compound; symmetry; functional; remark; mean electron mass [m_e]
cubic MgZnY4O8; F-43m, No. 216; HSE06; -; 0.42
monoclinic Zn6TaV3O16; Cm, No. 8; r2SCAN+D3(BJ)-ATM; doubtful; 4.10
orthorhombic YMgCrS4; Imma, No. 74; r²SCAN; -; 0.97
triclinic C5H8N6OS2; P-1, No. 2; r2SCAN+rVV10; -; 7.80